Calculated properties

WPI [#187] by PBE+D3(BJ) => unit cell volume 118.1 Å³, number of atoms in the cell 6
Ba<sub>2</sub>Mg<sub>4</sub>PdPt [#6] by DFT-r2SCAN => unit cell volume (24 atoms) 650.4 Å³
CdPbTeO<sub>6</sub> [#149] by DFT-PBEsol => unit cell volume 121.2 Å³, number of formula units Z 1
Hf<sub>6</sub>RuS [#2] by PET-OMat-S (machine-learned potential) => unit cell volume 163.6 Å³, number of atoms in the cell 8, volume per atom 20.45 Å³